DFT results

Y$_2$C/InAlAs$_2$(001) interface by r²SCAN with HSE06 band edges (remark: this method failed its lab check) => electron injection barrier 0.01 eV, hole injection barrier 1.35 eV